Ag₅Sn (R32, #155)
functional: AM05
remark: without LO-TO splitting
highest phonon wavenumber at q = 0 (without LO–TO splitting): 180 cm^-1

Ba₂BiFeO₆ (Fm3̄m, #225)
functional: r2SCAN+U
remark: without LO-TO splitting
highest phonon wavenumber at q = 0 (without LO–TO splitting): 619 cm^-1

Cs₂NiTeO₆ (P3̄m1, #164)
functional: DFT-PBEsol
remark: without LO-TO splitting
highest phonon wavenumber at q = 0 (without LO–TO splitting): 693 cm^-1

UNi₂In (Fm3̄m, #225), +3.6% biaxial strain parallel to (001), zero out-of-plane strain
functional: DFT-PBEsol
remark: without LO-TO splitting
highest phonon wavenumber at q = 0 (without LO–TO splitting): 150 cm^-1

V₄Si₂CN (P3̄m1, #164)
functional: MACE-MPA-0 (machine-learned potential)
remark: without LO-TO splitting
highest phonon wavenumber at q = 0 (without LO–TO splitting): 458 cm^-1

Nb₂VMo (Fm3̄m, #225)
functional: DFT-PBEsol
remark: without LO-TO splitting
highest phonon wavenumber at q = 0 (without LO–TO splitting): 258 cm^-1

LiBeN₂H₅F₄ (Pna2₁, #33)
functional: DFT (r2SCAN)
remark: without LO-TO splitting
highest phonon wavenumber at q = 0 (without LO–TO splitting): 3511 cm^-1

ZnIr₂Sn₂ (P3̄m1, #164)
functional: DFT-PBEsol
remark: without LO-TO splitting
highest phonon wavenumber at q = 0 (without LO–TO splitting): 194 cm^-1